Calculated properties

Q: What does DFT (r2SCAN) give for gadolinium cuprate in Cmce?
A: The maximum sphere-projected spin moment is 6.84 μB, the average spin splitting within 1 eV below the valence band maximum is 0.007 eV, the splitting between spin-up and spin-down bands averaged over the bottom 1 eV of empty states is 0.003 eV and the altermagnetic stabilisation energy, min E_other − min EAM is 1.7 meV per magnetic atom.

Task: estimate the r2SCAN+rVV10 result for Ce2LaTl3Se6 in C2/m.
Answer: maximum sphere-projected spin moment 1.02 μB

Task: estimate the DFT (r2SCAN) result for Ni5MnS in P4/mmm.
Answer: maximum sphere-projected spin moment 3.78 μB

Task: estimate the DFT (r2SCAN) result for Ti2V3Al2 in C2/m.
Answer: maximum sphere-projected spin moment 1.77 μB